Calculated properties

Formula; Symmetry; System; Method; Remark; Result
MgAg2Zn intermetallic; No. 225; -; r²SCAN; -; phonon energy below which half of the resistivity at 77 K lies 8.6 meV
gallium arsenate (GaAsO4); No. 109; temperature: 300 K; r²SCAN; -; "lattice thermal conductivity 15 W/(m K); isotopically pure lattice thermal conductivity 15 W/(m K); lattice thermal conductivity in 100 nm grains 9.4 W/(m K); lattice thermal diffusivity 4.8 mm²/s; isochoric heat capacity 3.03 MJ/(m³ K); heat capacity weighted anharmonic linewidth percent of frequency 1.6"
B2Ga2Al3As7; No. 160; -; PET-MAD-S 1.6 (machine-learned potential); -; "shear modulus (Hill average) 50.89 GPa; Young's modulus (Hill average) 125.6 GPa; elastic constant C11 144.1 GPa; elastic constant C12 44.45 GPa; elastic constant C13 36.88 GPa; elastic constant C33 187.2 GPa"
Mn3Cu2 intermetallic; No. 139; (100) surface; r²SCAN; -; work function 3.93 eV
strontium calcium silicide Sr2CaSi2; No. 71; -; r²SCAN; -; "interband ε2 (0.5 eV) 4.4; interband ε2 (0.75 eV) 6.4; interband ε2 (1 eV) 8.7; interband ε2 (1.25 eV) 9.0; interband ε2 (1.5 eV) 8.4; interband ε2 (2 eV) 21"
Rb2RhO4; C2/m; -; r2SCAN shifted to the HSE06 gap; -; "refractive index at 589 nm (at 10° from c) 2.04; refractive index at 589 nm (at 13° from b) 2.17; refractive index at 589 nm (at 35° from a) 2.19"
CsBiGeS4 (010); No. 14; terminated by a half layer of S over a half layer of S, S, Bi, Ge, Cs2S2, Ge, Bi, S and 2 S; r2SCAN+rVV10; -; "filled surface states above valence top 0.67 eV; tensile surface stress averaged over directions 0.0 N/m"
Cs2TiF2I4; No. 12; -; r²SCAN; -; energy of formation -2.16 eV/atom
Ba3(BO3)As (0001); No. 194; terminated by a half layer of As over Ba; r²SCAN; -; surface energy 0.90 J/m2
YOBr on GaS; -; -; r2SCAN+rVV10 with HSE06 band edges; this method failed a lab check: barrier for holes; hole barrier from the lower sheet into the upper 1.22 eV
AgZnAsO4 (100); No. 82; 12.4 Å slab; PBEsol; -; surface ionization energy 6.56 eV
LiUO2(AsO4)·4H2O; P4/n; electrons; r2SCAN+SOC; The electrons are so heavy that they may hop rather than move in bands, which the calculation assumes; "Seebeck coefficient at 900 K (doping 1e+18 per cm³) -909 μV/K; Seebeck coefficient at 900 K (doping 1e+19 per cm³) -710 μV/K; Seebeck coefficient at 900 K (doping 1e+20 per cm³) -512 μV/K; Seebeck coefficient at 900 K (doping 1e+21 per cm³) -313 μV/K"
Cu(001) on Mg-ended MgB2(0001) (aluminium diboride structure); -; -; r2SCAN+rVV10; -; "work of separation 2.90 J/m²; work of adhesion (at most twice the metal's surface energy) 2.90 J/m²; contact angle 64 degrees; spacing 2.14 Å"
Y4BiAs2Te; No. 10; -; r2SCAN+rVV10; -; "elastic constant (C44) 62.7 GPa; elastic constant (C55) 62.7 GPa; elastic constant (C66) 49.2 GPa; elastic constant (C15) -20.4 GPa; elastic constant (C25) 20.3 GPa; elastic constant (C35) -0.1 GPa"
BN; F-43m; Be on B's site next to a vacancy of B; HSE06; "Be_B–v_B(-4) may not be converged; Be_B–v_B can rearrange into a lower defect; v_B(-3) may not be converged"; binding energy (positive if they attract) (Fermi level at the conduction band's bottom) -2.32 eV
chalcopyrite BeSiAs2; -; Be-site Al, in the growth environment that most promotes this defect; r2SCAN with HSE06 band edges; -; "formation energy with Fermi level at valence band top (charge +1) -0.27 eV; formation energy with Fermi level at valence band top (charge 0) 1.35 eV"
InHf2GeTe2; No. 194; -; r2SCAN+rVV10; -; "shear modulus 35 GPa; Young's modulus 87 GPa"
Cr3SeI6Br; No. 156; -; HSE06; -; calculated layer band gap 1.47 eV
Dy6Ni2Sn intermetallic; No. 71; -; r2SCAN+rVV10; 4f moments left out; net moment 0.00 μB/atom
Ba3GeSe4; Pm; -; r2SCAN+rVV10 shifted to the HSE06 gap; -; "refractive index at long wavelengths 2.60; electronic permittivity 6.77; refractive index at 589 nm 2.92; birefringence at long wavelengths 0.447; birefringence at 589 nm 1.077; onset of direct absorption at 1 per μm 1.59 eV"
hexagonal yttrium orthoaluminate; No. 194; -; HSE06+D3; -; calculated band gap 5.52 eV
La2Mg5Zn12 intermetallic; No. 166; -; r²SCAN; -; "permittivity at 633 nm (ε1) -14; permittivity at 633 nm (ε2) 32"
cesium potassium lead chloride CsKPb2Cl6; No. 146; -; r2SCAN+rVV10; -; "electron mass (in the ab plane) 1.0 m_e; electron mass (along c) 1.2 m_e"
VTc intermetallic; No. 221; wavelength: 633, thickness: 10; PBEsol; -; "mean absorption of a small sphere in water from 400 to 700 nm 6.9 μm² per μm³; mean absorption of a small sphere in water from 700 to 1350 nm 3.6 μm² per μm³; mean ε2 of the transitions between bands from 800 to 2500 nm 69.9"
BaSrBiSbO6 (0001); No. 146; -; r²SCAN; perhaps lowered by a distortion; surface energy 0.81 J/m2
WPtNi2 intermetallic; No. 119; -; r²SCAN; -; "resistivity times mean free path, ρλ (in the basal plane) 8.932 10⁻¹⁶ Ω m²; resistivity times mean free path, ρλ (along c) 29.16 10⁻¹⁶ Ω m²"
iron palladium silicide FePd3Si2; No. 11; -; r²SCAN; -; "density 8.78 g/cm³; energy above competing phases 69 meV/atom; cohesive energy 4.89 eV/atom; states at Fermi level 0.20 per eV per atom"
strontium manganese rhodium phosphide SrMnRhP2; No. 119; -; r²SCAN; -; lowest optical phonon at the zone centre (negative if imaginary) 101.8 cm⁻¹
amorphous Si61La39 oxide; -; -; r2SCAN+rVV10; a learned potential made the glass; "density 4.182 g/cm³; Young's modulus 78.403 GPa; mean coordination of the cations 5.319; mean bond length 2.110 Å; formation energy -3.314 eV/atom"
iron cobalt boride FeCo10B3; No. 225; -; r²SCAN; -; bulk modulus 224 GPa
yttrium tantalum oxide Y5Ta2O12; No. 12; -; r²SCAN; -; "unscreened plasma energy of free electrons 1.70 eV; least unscreened plasma energy over polarisations 0.03 eV; lowest plasmon 1.40 eV; interband onset 5.25 eV; width of clear window above plasmon 3.85 eV; sunlight absorbed by an opaque piece 82 %"
calcium palladium oxide Ca2PdO4; No. 55; O-site N, at (x, y, z) = (0.21, 0.05, 0), Wyckoff 4g; r2SCAN with HSE06 band edges; -; "zero phonon line (hole capture at charge -1) 1.94 eV; relaxation energy (hole capture at charge -1) 0.47 eV; mean phonon energy (hole capture at charge -1) 51 meV; lower bound on the Huang Rhys factor (hole capture at charge -1) 9.2; classical barrier to nonradiative capture (hole capture at charge -1) 1.16 eV; emission peak if radiative (hole capture at charge -1) 1.47 eV"